DFT results

orthorhombic Fe10 Si2 Zr1 (Immm); r²SCAN; energy above hull 37 meV/atom; cohesive energy 4.95 eV/atom; states at Fermi level 0.53 per eV per atom; unenhanced Sommerfeld coefficient 16.4 mJ/(mol K²); density 7.21 g/cm³